First-principles data

SrCO2 (Imm2) was studied in DFT-r2SCAN, where its unit cell volume (Z = 2) equals 125.4 Å³.
TaSi5C6 (P31m) was studied in PET-OMat-S (machine-learned potential), where its conventional cell volume (Z = 1) equals 133.0 Å³.
Within r2SCAN+rVV10, Ba6RhN2I3 (C2/m) is found to have a cell volume V of 789.6 Å³, a number of atoms in the cell of 24 and a volume per atom of 32.90 Å³.
NaAlF4 (R-3m) was studied in DFT-r2SCAN, where its volume of the conventional unit cell (hexagonal axes, 54 atoms) equals 724.1 Å³.
ScBiTi2O6 (R3) was studied in r2SCAN+rVV10, where its cell volume V (hexagonal axes, Z = 3) equals 351.0 Å³.
La2Ir (P-3m1) was studied in SCAN, where its cell volume (Z = 1) equals 105.3 Å³.
Nb5MoB12 (P6/mmm) was studied in DFT-r2SCAN, where its unit cell volume (18 atoms) equals 164.7 Å³.
Rh2TeBr4Cl (P-1) was studied in r2SCAN+D4, where its unit cell volume equals 402.2 Å³ and its number of formula units Z equals 2.
MgZnPt2O6 (R3) was studied in r2SCAN+D3(BJ), where its unit cell volume (hexagonal axes) equals 313.7 Å³ and its number of atoms in the cell equals 30.
Within DFT-r2SCAN, Zr2Ta2NbNi (C2/m) is found to have a unit cell volume (Z = 2) of 224.8 Å³ and a volume per atom of 18.73 Å³.
Co2Ni4CuPt3 (C2) was studied in DFT-r2SCAN, where its unit cell volume (20 atoms) equals 246.8 Å³.
TlSrPO4 (P21/m) was studied in r2SCAN+rVV10, where its cell volume V equals 238.3 Å³, its number of atoms in the cell equals 14 and its volume per atom equals 17.02 Å³.
Within DFT-PBE, zinc-blende HgTe is found to have a volume of the unit cell of 297.6 Å³ and a number of atoms in the cell of 8.
Within DFT (LDA), LaYO3 (P3m1) is found to have a conventional cell volume of 71.12 Å³ and a number of atoms in the cell of 5.
NaAlO2 (P41212) was studied in DFT-r2SCAN, where its cell volume V equals 198.9 Å³ and its number of formula units Z equals 4.
Within DFT-PBEsol, Ba2PbHfO6 (P4/mmm) is found to have a cell volume (10 atoms) of 148.9 Å³.
Within DFT-r2SCAN, CuGeF6 (I4/mmm) is found to have a volume of the conventional unit cell of 221.3 Å³ and a number of formula units Z of 2.
L11 PtPd was studied in PET-OMat-S (machine-learned potential), where its unit cell volume (hexagonal axes, Z = 3) equals 92.24 Å³.
Within r2SCAN+rVV10, HgUO4 (Cmmm) is found to have a cell volume (12 atoms) of 181.3 Å³.
Within DFT-r2SCAN, RbKBa5MgFe4W2O19 (P63mc) is found to have a cell volume V of 960.3 Å³ and a number of formula units Z of 2.
Within DFT-r2SCAN, BaSiF (R-3m) is found to have a unit cell volume (hexagonal axes) of 413.4 Å³ and a number of formula units Z of 6.
Within DFT-PBEsol, MnFe2Ni3 (P4/mmm) is found to have a volume of the conventional unit cell of 63.84 Å³ and a number of formula units Z of 1.
Cs2Ag2HfSe2S2 (C2) was studied in DFT-r2SCAN, where its unit cell volume equals 556.4 Å³ and its number of atoms in the cell equals 18.
Ge was studied in SevenNet-l3i5 (machine-learned potential), where its unit cell volume (8 atoms) equals 190.1 Å³.